DFT (r2SCAN) gives huntite-type NdGa3(BO3)4 a shear modulus of 64.8 GPa, a Young's modulus of 175 GPa, a Poisson ratio of 0.35, a density of 4.99 g/cm³, a hydrostatic bulk modulus of 183 GPa and a universal anisotropy index of 0.82.
DFT (r2SCAN) predicts that rhombohedral ordered Mg1.5Zn3.5Cu (R-3m, #166) has a shear modulus of 53.8 GPa, a Young's modulus of 134 GPa, a Poisson ratio of 0.24, a density of 5.93 g/cm³, a hydrostatic bulk modulus of 85.5 GPa and a universal anisotropy index of 0.11.